Calculations on SrHg2InBi [C2/m] with vdW-DF yield a formation energy per atom of -0.35 eV per atom.